Simulation summary

Q: What does PBE give for ordered Nb0.5Ta0.5O2 in Cmmm?
A: The cell volume (12 atoms) is 144.1 Å³.

Q: What does r²SCAN give for VMnCo3Sn in C2/m?
A: The unit cell volume (24 atoms) is 309.4 Å³ and the volume per atom is 12.89 Å³.

Task: estimate the rev-vdW-DF2 result for Mo2TeSe in P3m1.
Answer: cell volume 234.5 Å³ and number of formula units Z 3

Q: What does LDA give for Pb4SSe2Te in R3m?
A: The unit cell volume (hexagonal axes, 24 atoms) is 675.6 Å³.

Task: estimate the PBEsol result for Ge5Sn in R32.
Answer: unit-cell volume (hexagonal axes, 18 atoms) 354.8 Å³ and volume per atom 19.71 Å³

Q: What does r²SCAN give for gallium arsenide in Cmcm?
A: The volume of the conventional unit cell is 471.3 Å³, the number of formula units Z is 12 and the volume per atom is 19.64 Å³.

Q: What does r²SCAN give for BaAl2SnO6 in P4/mmm?
A: The conventional cell volume is 106.7 Å³ and the number of formula units Z is 1.

Task: estimate the r²SCAN result for Cu6SbVTe8 in P-4m2.
Answer: cell volume (16 atoms) 406.1 Å³

Q: What does PBE give for PtPb2 in P31m?
A: The volume of the unit cell (Z = 3) is 238.0 Å³.

Q: What does r²SCAN give for Mn3CoSn8 in P422?
A: The cell volume is 247.8 Å³ and the number of formula units Z is 1.

Q: What does r²SCAN give for Nb2RuCu in P4/mmm?
A: The unit cell volume (Z = 1) is 60.61 Å³ and the volume per atom is 15.15 Å³.

Q: What does Stillinger-Weber (force field) give for ordered ZnSe0.5Te0.5 in P-4m2?
A: The conventional cell volume is 102.6 Å³ and the number of atoms in the cell is 4.

Task: estimate the PBE+D3 result for CsNaH2O2 in Pm.
Answer: cell volume V (6 atoms) 110.1 Å³

Q: What does r2SCAN+rVV10 give for cesium chromium trichloride in Pm-3m?
A: The unit cell volume is 125.2 Å³ and the number of atoms in the cell is 5.

Task: estimate the MACE-MPA-0 (machine-learned potential) result for Y2AgAuTe in P-6m2.
Answer: volume of the conventional unit cell (Z = 1) 134.8 Å³ and volume per atom 26.95 Å³

Task: estimate the r²SCAN result for Cs4SnO4 in P2_1/c.
Answer: unit cell volume 941.0 Å³, number of formula units Z 4 and volume per atom 26.14 Å³